[DFT (r2SCAN)] CaMgPd₆ (P4/mmm, tetragonal): optical absorption per unit volume of a small spherical particle in water between 400 and 700 nm = 19 μm²/μm³, optical absorption per unit volume of a small spherical particle in water between 700 and 1350 nm = 5.6 μm²/μm³